Calculated properties

With DFT-r2SCAN, we obtain for the InAlAs2(001)–Pd2Ge interface an interfacial energy σ of 0.95 J/m2.
Calculations on TiSi on Si(001), with segregated Mo with DFT-r2SCAN yield an interfacial energy σ of 1.31 J/m2.
With DFT-r2SCAN, we obtain for the BP(001)–ScSn2 interface an interfacial energy σ of 0.55 J/m2.
With DFT-r2SCAN, we obtain for TiS on 6H-SiC(000-1) an interfacial energy σ of 1.28 J/m2.
Calculations on the Si(111)–Rh2Si interface, with Ti segregation with DFT-r2SCAN yield an interfacial energy σ of -0.41 J/m2.
Calculations on the Ge(100)–ScAg interface with DFT-r2SCAN yield an interfacial energy σ of -1.05 J/m2.
Calculations on the Ge(111)–Ti2Ga3 interface with DFT-r2SCAN yield an interfacial energy σ of 0.76 J/m2.
Calculations on the InGaAs2(001)–RuAl interface with DFT-r2SCAN yield an interfacial energy σ of 1.20 J/m2.
Calculations on the CdTe(001)–Ca interface with DFT-r2SCAN yield an interfacial energy σ of -3.44 J/m2.
Calculations on the CdZnTe2(001)–LaSi2 interface with DFT-r2SCAN yield an interfacial energy σ of -0.74 J/m2.
With DFT-r2SCAN, we obtain for the Ge(111)–Li interface an interfacial energy σ of -1.50 J/m2.